Computed values

DFT (r2SCAN) run on Hf6Pd7Ga16 (space group Fm-3m) finished: ħω_p (intraband, unscreened) = 2.64 eV, energy of the lowest plasmon mode = 15.59 eV, opaque-surface solar absorptance α_sol = 42 %, visible light transmission (VLT) through a 10 nm film = 16 %, average interband contribution to Im(ε) in the 800–2500 nm range = 34
hybrid DFT (HSE06) run on Tl2ThTeO6 (space group Fm-3m) finished: calculated minimum direct energy gap = 3.39 eV, calculated energy gap including spin-orbit interaction = 3.35 eV, calculated minimum direct band gap with spin-orbit coupling = 3.35 eV